First-principles data

Formula	Symmetry	System	Functional	Remark	Result
SrB₂S₄	R3̄, no. 148	-	r²SCAN	-	modulus of rigidity (G) 10.7 GPa; elastic modulus (E) 28.7 GPa; ν 0.34; density 2.49 g/cc; bulk modulus under hydrostatic loading 24.0 GPa; universal anisotropy index (5G_V/G_R + K_V/K_R − 6) 5.0
monolayer WSi2N4 on Pd(110)	-	-	r²SCAN+rVV10 with HSE06 band edges	this method failed a lab check: a barrier's change between two contacts, against spectra	electron injection barrier 1.042 eV; hole injection barrier 1.652 eV
In₂WO₆ (indium tungsten oxide)	P4₂/mnm, no. 136	n-type conduction	HSE06 + spin-orbit coupling	-	Seebeck coefficient α for a doping density of 1e+18/cm³ at 300 K -443 μV K⁻¹; Seebeck coefficient α for a doping density of 1e+19/cm³ at 300 K -250 μV K⁻¹; Seebeck coefficient α for a doping density of 1e+20/cm³ at 300 K -92 μV K⁻¹; Seebeck coefficient α for a doping density of 1e+21/cm³ at 300 K -25 μV K⁻¹
HfAsTe	Immm, no. 71	-	r²SCAN+D4	-	density 9.47 g/cc; energy relative to competing phases 10 meV per atom; D(E_F) 0.11 per eV per atom